DFT results

tetragonal Cu<sub>2</sub>InGaS<sub>4</sub> (I-42m), (001) face by r2SCAN+rVV10 -> surface energy per unit area 0.55 J/m²
tetragonal Ir<sub>2</sub>Co<sub>3</sub> (I4/mmm), (110) face, 5.6 Å thick by GGA-PBEsol -> surface energy per unit area 3.10 J/m²
rhombohedral HfAuN (R-3m), (10-11) face, 12.1 Å thick by HSE06 hybrid DFT (remark: doubtful: the cells may differ in a second way, such as a distortion that only some of them made, so their differences needn't come from the stated change) -> calculated band gap E<sub>g</sub> 0.59 eV
4H-SiC(000-1) with a TiZn<sub>3</sub> overlayer by r2SCAN meta-GGA -> specific interfacial energy 1.35 J/m²
trigonal CsV<sub>2</sub>WO<sub>8</sub> (P-3m1) by r2SCAN+U -> d<sub>NN</sub>(V–O) 1.62 Å, d<sub>NN</sub>(W–O) 1.93 Å, d<sub>NN</sub>(Cs–O) 3.31 Å
orthorhombic LaNi<sub>2</sub>Ga<sub>5</sub> (Immm) by r2SCAN meta-GGA -> dimensionless electron–phonon coupling (EPC) strength λ 0.35, share of the total EPC constant due to the three lowest-frequency phonon branches 27 %, superconducting transition temperature 0.00 K, superconducting critical temperature T<sub>c</sub> (anisotropic calculation) 0.00 K, phonon-enhanced Sommerfeld coefficient 8.0 mJ/(K² mol of formula units), total density of states at E<sub>F</sub> (spin up + spin down) 0.31 per eV per atom
Pnnm RuSb2(110) on F-43m TiPtSn(110) by r2SCAN+rVV10 with HSE06 band edges -> valence-band edge of RuSb<sub>2</sub> above that of TiPtSn -0.12 eV, conduction-band edge of RuSb<sub>2</sub> above that of TiPtSn -0.80 eV
tetragonal Ti<sub>2</sub>Co<sub>2</sub>Ir<sub>2</sub>GaAl (P-4m2) by r2SCAN meta-GGA -> cell volume per atom 13.5 Å³/atom
Ge3SeS2 (P21/m), (100) surface, ending in Ge over Se and GeS, from the bulk band edges by r2SCAN+rVV10 -> E<sub>vac</sub> − E<sub>CBM</sub> 3.91 eV
FePd4Au3 (P4/mmm) by r2SCAN meta-GGA -> ε″ (interband, 0.5 eV) 61, ε″ (interband, 0.75 eV) 47, ε″ (interband, 1 eV) 35, ε″ (interband, 1.25 eV) 32, ε″ (interband, 1.5 eV) 26, ε″ (interband, 2 eV) 17
orthorhombic Pd(IO<sub>3</sub>)<sub>2</sub> (palladium(II) iodate) (Pbca), lattice parameters and atomic positions from r2SCAN+rVV10 by HISS -> calculated band gap E<sub>g</sub> 3.90 eV
trigonal Ru<sub>3</sub>PtNi<sub>2</sub> (P3m1) by BEEF-vdW -> DOS near E<sub>F</sub> (about ±0.2 eV) 1.371 states/eV per atom, degree of spin polarisation around E<sub>F</sub> -43.93 %, max. atomic spin moment m<sub>s</sub> 0.668 Bohr magnetons
non-crystalline SiN<sub>0.075</sub> (ρ = 2.479 g/cm³) by r2SCAN+rVV10 (remark: a learned potential made the glass) -> harmonic heat capacity at 100 K 0.285 J g⁻¹ K⁻¹, harmonic heat capacity at 150 K 0.447 J g⁻¹ K⁻¹, harmonic heat capacity at 200 K 0.571 J g⁻¹ K⁻¹, harmonic heat capacity at 250 K 0.658 J g⁻¹ K⁻¹, harmonic heat capacity at room temperature 0.719 J g⁻¹ K⁻¹, harmonic heat capacity at 400 K 0.793 J g⁻¹ K⁻¹
orthorhombic Cs<sub>2</sub>LiAsO<sub>4</sub> (Cmc2<sub>1</sub>) by derived from the study of a defect (r2SCAN, against HSE06's band edges), and from the study of self-trapping (r2SCAN, with the carrier's self-interaction removed) -> ΔE for replacing h⁺ with H⁺ -0.85 eV
tetragonal Cs<sub>2</sub>MgH<sub>4</sub> (I4/mmm) by r2SCAN meta-GGA -> K/G 1.42, longitudinal acoustic velocity 3.05 km/s, shear sound velocity 1.84 km/s, Debye-averaged speed of sound 2.03 km/s, characteristic Debye temperature Θ 225 K, κ<sub>min</sub> 0.52 W/(m K)
orthorhombic SmAuAl (Pnma), (101) face, Sm<sub>2</sub>Au-terminated, with Al beneath by r2SCAN meta-GGA -> mean in-plane tensile surface stress 0.5 N/m
orthorhombic YMg<sub>4</sub>Pd (Pmma) by r2SCAN meta-GGA -> unscreened Drude ħω_p 3.92 eV, lowest principal unscreened plasma frequency 2.91 eV, position of the lowest plasmon resonance 11.13 eV, −ε<sub>1</sub>/ε<sub>2</sub> at 633 nm 0.67, solar absorptance α<sub>s</sub> (opaque) 31 %, VLT (10 nm film) 28 %
orthorhombic PdInSn (Cmmm) by GGA-PBEsol -> crystallographic density D<sub>x</sub> 8.884 g/cm^3, average distance from each atom to its closest neighbor 2.809 Å, cell length a 6.373 Å, b-axis lattice constant 12.44 Å, lattice constant c 3.206 Å, ⟨d⟩ from the Pd site to its 11 NNs 2.907 Å
monoclinic Si<sub>6</sub>GeCSn<sub>4</sub> (C2), +2.4% (001) biaxial strain, out-of-plane dimension fixed by r2SCAN meta-GGA (remark: without LO-TO splitting) -> highest optical phonon frequency at Γ 524 1/cm
tetragonal LiPd<sub>4</sub>HgP (P4/mmm) by HSE06 hybrid DFT -> calculated band gap including spin-orbit coupling 0.00 eV
tetragonal Ca<sub>5</sub>MgIn<sub>4</sub> (P4/mmm) by r2SCAN meta-GGA -> Ca 3d PDOS at E<sub>F</sub> (states/eV/Ca atom) 0.39, In 5s PDOS at E<sub>F</sub> (states/eV/In atom) 0.044, In 5p PDOS at E<sub>F</sub> (states/eV/In atom) 0.51
cubic HfZrCo<sub>4</sub> (F-43m) by r2SCAN meta-GGA -> shortest Co–Co distance 2.44 Å, d<sub>NN</sub>(Hf–Co) 2.87 Å, d<sub>NN</sub>(Zr–Co) 2.87 Å
K2ZnSi (Cmcm) by AFQMC on cohesion (against r2SCAN) -> change in cohesive energy on going from DFT to auxiliary-field QMC -0.07 eV atom⁻¹
rhombohedral Ge<sub>3</sub>SiO<sub>8</sub> (R-3) by r2SCAN meta-GGA -> crystallographic density D<sub>x</sub> 6.256 g/cm^3, average distance from each atom to its closest neighbor 1.842 Å, cell length a 6.501 Å, lattice constant c 8.137 Å, ⟨d⟩ from the Ge site to its 6 NNs 1.919 Å